Compound	Space group	Functional	Result
tetragonal TiNi4	I4/m, no. 87	MEAM (force field)	volume of the unit cell 118.1 Å³; number of atoms in the cell 10
monoclinic Al4TeS3	Cm, no. 8	PET-MAD-S 1.6+D3(BJ) (machine-learned potential)	volume of the unit cell 388.0 Å³; number of formula units Z 2
orthorhombic SnTiVN4	Cmc21, no. 36	r²SCAN+SOC	volume of the unit cell (Z = 4) 286.8 Å³
rhombohedral PbZnS2	R-3m, no. 166	DFT-PBEsol	volume of the unit cell (hexagonal axes, Z = 3) 249.3 Å³